First-principles data

NiPd<sub>4</sub>Al [Cmmm, No. 65] was studied in r2SCAN meta-GGA, where its conventional cell volume equals 166.8 Å³ and its number of atoms in the cell equals 12.
Ti2Ni-type Mg<sub>2</sub>Pd was studied in revTPSS, where its conventional cell volume (96 atoms) equals 1731 Å³ and its volume per atom equals 18.03 Å³.
Within DFT (PBEsol), NbMo<sub>6</sub> [C2/m, No. 12] is found to have a conventional cell volume of 218.5 Å³ and a number of atoms in the cell of 14.
HfPt<sub>2</sub>O<sub>6</sub> [P-31m, No. 162] was studied in MACE-MPA-0+D3(BJ) (machine-learned potential), where its conventional cell volume equals 104.1 Å³, its number of formula units Z equals 1 and its volume per atom equals 11.57 Å³.
Si<sub>3</sub>Ge<sub>2</sub>Sn [Imm2, No. 44] was studied in HISS, where its conventional cell volume equals 274.0 Å³, its number of formula units Z equals 2 and its volume per atom equals 22.84 Å³.
Within r2SCAN+rVV10, CuTaN2 [P63/mmc] is found to have a conventional cell volume (Z = 2) of 98.32 Å³.
LiNi<sub>2</sub>O<sub>4</sub> [P4<sub>1</sub>22, No. 91] was studied in r2SCAN+U, where its conventional cell volume (28 atoms) equals 258.4 Å³.
V2CAs [P63/mmc] was studied in r2SCAN+D3, where its conventional cell volume (8 atoms) equals 92.64 Å³.